DFT results

With r2SCAN+rVV10, for the best-conducting or the mean polarisation, we obtain for Li5Hg2Bi5 (space group P4mm) an energy of the first plasmon for the polarisation of highest conductivity or averaged over polarisations of 11.98 eV.
Calculations on BaGe4 (space group I4/mmm) with r2SCAN, for the best-conducting or the mean polarisation yield an energy of the first plasmon for the polarisation of highest conductivity or averaged over polarisations of 12.38 eV.
Calculations on Ag2I3Br4 (space group R-3m) with r2SCAN, for the best-conducting or the mean polarisation yield an energy of the first plasmon for the polarisation of highest conductivity or averaged over polarisations of 1.14 eV.
With r2SCAN, for the best-conducting or the mean polarisation, we obtain for NbC (space group P6_3/mmc) an energy of the first plasmon for the polarisation of highest conductivity or averaged over polarisations of 2.27 eV.